Calculated properties

With r²SCAN+rVV10, we obtain for orthorhombic platinum monogermanide (101) grown on tetragonal Cu2CdSnTe4(101) a shortest interatomic distance across the interface of 2.57 Å and a potential step due to the interface dipole of 0.01 eV. Calculations on Ta2Ir2GaSb in I-42d with r2SCAN (remark: signs depend on the cell's orientation) yield a piezo coefficient d14 of 4.0 pC/N and a piezo coefficient d36 of 4.2 pC/N. With r²SCAN+rVV10, we obtain for amorphous Te-As-Sn (14 at.% As and 11 at.% Sn, balance Te) (remark: a learned potential made the glass) a density of 5.72 g/cm3. With r2SCAN, we obtain for eta-manganese(II) nitride (temp. 600 K) a cubic-to-harmonic force ratio in percent at classical thermal displacements of 24, a % of heat-carrying phonon scattering from 4ph processes of 21 and a wave-like tunneling share of κL in percent of 2. Calculations on BaHg2O2Cl2 in P4/mbm (at 300 K) with r2SCAN yield a κ_lat (a axis) of 1.1 W/(m·K), a κph ∥ b of 1.1 W/(m·K) and a κL,c of 1.2 W/(m·K). With r2SCAN, we obtain for Sc2Cr4Si5 in Ibam a magnetic moment per atom of 0.00 μB/atom. With r²SCAN+U, we obtain for PrBi8Fe7(BO3)16 in R-3 (remark: 4f moments left out) a largest atomic magnetic moment of 4.08 Bohr magnetons, a saturation magnetic polarisation Js of 0.07 T and a lowest energy among non-FM spin configurations, referenced to FM of -7 meV per magnetic atom. Calculations on CsBa2NpO5 in Immm with r²SCAN+U yield a ⟨V_Bader⟩(Cs) of 34.9 Å³, a ⟨V_Bader⟩(Ba) of 25.4 Å³, a ⟨V_Bader⟩(Np) of 14.9 Å³ and a ⟨V_Bader⟩(O) of 16.2 Å³. Calculations on KCmGeS4 in P21 with r²SCAN+rVV10 yield an abs(CQ) for Ge of 13.9 MHz and a highest NQR transition frequency for Ge of 2.24 MHz. With r2SCAN, we obtain for YScAs in I4/mmm a principal EFG component Vzz at the As site of 1.65 ×10²¹ V/m², an EFG asymmetry parameter η at the As site of 0.00, an abs(CQ) for As of 12.4 MHz and a highest NQR transition frequency for As of 6.22 MHz. Calculations on TiWS2Se2 in P-3m1 (biaxially strained by -0.5% in the (0001) plane) with r²SCAN+D3(BJ) yield a cell volume per atom of 19.7 Å3/atom. With HSE06, we obtain for the (Zn_Ga–Se_As) defect complex in zinc-blende gallium(III) arsenide a total magnetization for charge state q = 0 of 0 Bohr magnetons. Calculations on MgZn4Te5 in P3m1 with r2SCAN yield a density of 5.19 g/cm3, a decomposition energy (negative if stable) of 17 meV atom⁻¹ and an energy of cohesion of 2.54 eV/atom. With HSE06, we obtain for interstitial Ca in amorphous Al2O3 (mean over sites) (remark: this method missed its lab check; a learned potential made the glass; only 2 of 6 sites gave a value) a vertical (Franck–Condon) +1 → +2 transition level above the VBM of 2.19 eV, an E_CBM − ε_vert(+1→+2) of 3.31 eV, a vertical (Franck–Condon) 0 → +1 transition level above the VBM of 2.98 eV and an E_CBM − ε_vert(0→+1) of 2.37 eV. With r2SCAN, we obtain for the (001) surface of Cd2Ge2AsP3 in C2 (ending in half a plane of As over Cd, from the bulk band edges) a surface electron affinity of 3.76 eV. Calculations on α″-cadmium arsenide in P4_2/nmc with r²SCAN+rVV10 yield a Cd 4d partial density of states at the Fermi level per eV per Cd atom of 0.00, an As 4s partial density of states at the Fermi level per eV per As atom of 0.00 and an As 4p partial density of states at the Fermi level per eV per As atom of 0.007. Calculations on CH3O3 in P2_1/c with r²SCAN+rVV10 yield a me* along b of 1.9 m_e, a c-axis electron effective mass of 10 m_e and an effective mass of electrons normal to the (100) plane of 27 m_e. Calculations on Si substituting for Al in Sc6Al2CO in Fm-3m (1 in 8) with HSE06 yield a D(E) averaged from about 0.4 eV below to about 0.4 eV above EF of 0.407 states/eV per atom. Calculations on tetragonal TaRu (ε_[001] = -1.5%, uniaxial) with SG4 yield a theoretical electronic band gap of 0.00 eV. Calculations on Zr2NbGa in P4/mmm with r2SCAN yield an interband imaginary permittivity ε″ at 3 eV of 18 and an interband imaginary permittivity ε″ at 5 eV of 7.9. Calculations on Pb2SICl in P3m1 with r²SCAN shifted to the HSE06 gap + spin-orbit coupling yield an ordinary-ray index of refraction at a wavelength of 589 nm of 2.98 and a refractive index along the c axis at 589 nm of 3.04. Calculations on Ta7Pt in I4/mmm (ε_[100] = -0.5%, uniaxial) with EAM (force field) yield a cell volume per atom of 17.9 Å3/atom. Calculations on Ti2Fe2IrPtGa2 in P-4m2 with r2SCAN (remark: metallic, and in good metals electrons carry most of the heat) yield a B/G ratio of 2.15, a longitudinal sound velocity of 5.12 km s⁻¹, a shear wave velocity of 2.74 km s⁻¹, an average elastic wave velocity vm of 3.06 km s⁻¹, a θD of 381 K and a minimum lattice contribution to the thermal conductivity of 1.0 W/(m·K). Calculations on Ta2SiGe in P2/m with vdW-DF2 yield a cell volume per atom of 17.7 Å3/atom. Calculations on Mg2Pd4InSn in R-3m with r2SCAN yield a Pd–Sn nearest-neighbor distance of 2.77 Å, a Mg–Pd nearest-neighbor distance of 2.78 Å and a Pd–In nearest-neighbor distance of 2.79 Å. Calculations on TlInHfBr6 in P-31c with r²SCAN+rVV10 yield a Hf–Br nearest-neighbor distance of 2.61 Å, an In–Br nearest-neighbor distance of 3.22 Å and a Tl–Br nearest-neighbor distance of 3.27 Å. With r2SCAN, we obtain for Zr2Nb2Pt in I4/mmm a (ρλ)_max (worst transport axis) of 13.2 ×10⁻¹⁶ Ω m². Calculations on Ni2Se3S in C2/m (biaxially strained by +1.5% in the (010) plane) with r²SCAN-L yield a theoretical electronic band gap of 0.00 eV. Calculations on (NH4)2VF5 in Pnma with HSE06 yield a size of the largest magnetic moment inside any vanadium atomic sphere of 1.52 Bohr magnetons. Calculations on Ba11InSb2As7 in Iba2 with HSE06 yield a theoretical minimum direct energy gap of 1.47 eV. Calculations on Sc3Ni2Sn4 in C2/m with r2SCAN yield a principal EFG component Vzz at the Ni site of -1.36 ×10²¹ V/m², an EFG asymmetry parameter η at the Ni site of 0.22, an abs(CQ) for Ni of 5.34 MHz and a highest NQR transition frequency for Ni of 2.69 MHz. Calculations on thallium bismuth selenide in I4_1/amd (NM calculation) with r2SCAN yield a cell volume per atom of 29.3 Å3/atom.